DFT results

- SiGeO4-LAU at T = 226 K and p = 3 bar, Kr alone: PBE-D4 barrier through the crystal 7.70 RT, log10 of the Henry constant in mmol/(g bar) 2.69